DFT results

| crystal | space group | case | method | remark | result |
|---|---|---|---|---|---|
| C12H9I2N3Pb | #9 | - | r2SCAN+rVV10 | - | V_zz at the Pb nucleus 11.4 ×10²¹ V/m²; η of the EFG at Pb 0.55 |
| Nb5Te4(110) grown on Al(111) | - | - | r2SCAN+rVV10 | - | work of separation per unit area 0.912 J/m^2; shortest interfacial contact distance 2.82 angstrom; ΔΦ (Nb5Te4 relative to Al) -0.0567 eV |
| MgIrB4 | #55 | - | r2SCAN meta-GGA | - | Im ε_inter at ħω = 0.5 eV 15; Im ε_inter at ħω = 0.75 eV 8.2; Im ε_inter at ħω = 1 eV 6.4; Im ε_inter at ħω = 1.25 eV 6.6; Im ε_inter at ħω = 1.5 eV 7.3; Im ε_inter at ħω = 2 eV 9.7 |
| Nd2O2S | #164 | at 600 K | r2SCAN meta-GGA | - | 50% thermal conductivity accumulation frequency at 100 nm grain size 82 cm^-1; 90% thermal conductivity accumulation frequency at 100 nm grain size 172 cm^-1 |
| Be2Sn2As3P | C2 | - | r2SCAN meta-GGA | without LO-TO splitting | highest phonon wavenumber at q = 0 (without LO–TO splitting) 542 cm^-1 |
| RbSrVBr6 | P-31c | - | r2SCAN+U+rVV10 | - | net magnetic moment μ 0.22 μB/atom |
| β-MoSi2 | P6222 | -0.5% uniaxial strain along [11-20] | mTASK | - | median ħω of optical transitions 3.960 eV |
| TlRhF6 | C2/m | - | r2SCAN+rVV10 | - | hole density-of-states effective mass 18 m0; N_v at 300 K 1.9e+21 per cm³; VB1–VB2 splitting 0.01 eV |